Calculated properties

| compound | symmetry | theory | result |
|---|---|---|---|
| Hf4CN | I41md | DFT-r2SCAN | volume of the unit cell (24 atoms) 379.7 Å³ |
| CuAl₃ | Pm-3m | PET-OMat-S (machine-learned potential) | cell volume V (4 atoms) 60.16 Å³ |
| K2SrCu2Cl6 | C2/m | r2SCAN+rVV10 | volume of the unit cell 603.5 Å³; number of formula units Z 2 |
| Cu2HgBr4 | I-42m | r2SCAN+rVV10 | cell volume V (14 atoms) 368.8 Å³; volume per atom 26.34 Å³ |
| hcp Cd | - | DFT (LDA) | unit cell volume (2 atoms) 40.12 Å³ |
| Al₂GaB₃As₆ | P3m1 | DFT-PBEsol | unit cell volume (12 atoms) 215.4 Å³ |
| LiBiSi2O6 | C2/c | DFT-r2SCAN | unit cell volume (Z = 4) 465.6 Å³; volume per atom 11.64 Å³ |
| CaMg2Ni2 | I4/mmm | DFT (LDA) | volume of the conventional unit cell 178.0 Å³; number of formula units Z 2; volume per atom 17.80 Å³ |
| PtGe₂ | Fm-3m | DFT-r2SCAN | unit cell volume 217.4 Å³; number of formula units Z 4; volume per atom 18.12 Å³ |
| AlWV | P3m1 | DFT-r2SCAN | unit cell volume 44.01 Å³; number of atoms in the cell 3; volume per atom 14.67 Å³ |
| Fe₅Y₆Sm₂C₁₂ | C2/m | DFT-PBE | unit cell volume 727.0 Å³; number of formula units Z 2 |
| CdCuGe₃As₅ | Cc | r2SCAN+rVV10 | volume of the conventional unit cell 918.8 Å³; number of atoms in the cell 40 |
| Ag₂Pt₃Pd₃ | P2/m | PET-OMAD-S (machine-learned potential) | cell volume 120.9 Å³; number of atoms in the cell 8 |
| Nb2AsP3 | Cm | DFT-PBEsol | volume of the conventional unit cell 194.0 Å³; number of atoms in the cell 12 |
| IrV₅ | Cmmm | DFT-HSE06 | unit cell volume 155.9 Å³; number of formula units Z 2; volume per atom 12.99 Å³ |
| Al₂In₃As₅ | I-4m2 | PET-OMAD-S (machine-learned potential) | cell volume 519.6 Å³; number of formula units Z 2 |